DFT results

r2SCAN+DMFT at 600 K with J = 0.2 eV and a fixed double counting, paramagnetic, with an assumed rate for phonons run on Nb₄Fe₅Sb₄ (niobium iron antimonide) (P4̄3m), j: 0.2, double counting: fixed, bands: r2scan, kelvin: 600 (remark: with mostly assumed scattering) finished: DMFT thermopower in the paramagnetic state at 600 K = -115 μV/K